| Crystal | Space group | Method | Remark | Result |
|---|---|---|---|---|
| ZrTiN2 | Fd-3m | r2SCAN meta-GGA | - | magnetic moment 0.00 μB per formula unit |
| FeRhAl2 | P4/mmm | r2SCAN+SOC | - | net magnetic moment per formula unit 0.39 μB |
| RuWO4N | C2/m | r2SCAN+rVV10 | - | magnetic moment 0.00 μB per formula unit |
| Au2CuAl | Fm-3m | r2SCAN meta-GGA | - | net moment 0.00 μB per formula unit |
| NbO(PO4) | P4/nmm | HSE06 hybrid DFT | - | net magnetic moment 0.00 μB/formula unit |
| Ti3Zn2O | P4132 | r2SCAN meta-GGA | the magnetic order is undecided | total spin moment 1.57 μB per formula unit |
| Cu2RhTiO6 | P-1 | r2SCAN meta-GGA | - | total spin moment per formula unit 0.14 μB |
| HfTiV2O8 | C222 | GGA-PBEsol | another spin order may be lower | magnetic moment 1.96 μB/formula unit |
| Cr2PoTe2 | C2/c | r2SCAN meta-GGA | - | total magnetic moment 6.1 μB/formula unit |
| Ba2LuGaSe5 | Cmc21 | HSE06 hybrid DFT | - | net moment 0.00 μB per formula unit |
| Ta3Ni4IrPt2 | Pmmn | r2SCAN meta-GGA | - | magnetic moment 0.00 μB/formula unit |
| Mg10(CN2)9BrCl | P3m1 | r2SCAN+rVV10 | - | magnetic moment 0.00 μB/formula unit |
| KZrAsS | R3m | HSE06 hybrid DFT | - | net moment 0.00 μB/formula unit |
| GeNb7S16 | P-1 | r2SCAN+rVV10 | the magnetic order is undecided | magnetic moment 0.00 μB/formula unit |
| double perovskite La2MnFeO6 | P21/c | GGA-PBE | - | net moment 7.0 μB/formula unit |
| Zn3MoO6 | Pban | r2SCAN meta-GGA | - | magnetic moment 0.00 μB per formula unit |
| Na4NiO4 | P-1 | r2SCAN meta-GGA | - | magnetic moment per formula unit 0.00 μB |
| Sn(OH)2 | Fdd2 | r2SCAN+rVV10 | - | net magnetic moment 0.00 μB per formula unit |
| ZrIrCo4 | F-43m | OFR2 | another spin order may be lower | net magnetic moment 6.17 μB/formula unit |
| Al2SeO6 | P42/mnm | r2SCAN+rVV10 | - | net magnetic moment per formula unit 0.00 μB |
| Zr2Ti2CoIrSi4 | C222 | DFT-LDA | - | total magnetic moment 0.40 μB/formula unit |
| Li4FeSbO6 | C2 | r2SCAN+U | - | magnetic moment 0.00 μB per formula unit |
| ZnAl | P4/nmm | r2SCAN meta-GGA | - | total magnetic moment 0.00 μB per formula unit |
| Ba2Cu3 | R-3m | r2SCAN+rVV10 | - | net moment 0.00 μB per formula unit |
| EuMoC4 | Pbam | PBE+U | another spin order may be lower | net magnetic moment 7.04 μB/formula unit |
| Cu3Au-type PtNi3 | - | GGA-PBE | - | net magnetic moment per formula unit 2.36 μB |
| Mn2IBr3 | P-3m1 | r2SCAN+U+rVV10 | - | net moment 0.00 μB per formula unit |
| LaAlZrO5 | P4/nmm | r2SCAN meta-GGA | - | total spin moment 0.00 μB/formula unit |
| EuMnCoAs2 | I-4m2 | GGA-PBEsol | another spin order may be lower | magnetic moment per formula unit 6.87 μB |
| ThCr2Si2-type LaCo2P2 | I4/mmm | GGA-PBE | other calculations of this phase find no net moment | magnetic moment 0.93 μB per formula unit |
| CrF2 | P21/c | r2SCAN+rVV10 | - | magnetic moment 4.00 μB/formula unit |
| KMgInAs2 | P3m1 | HSEsol | - | net moment per formula unit 0.00 μB |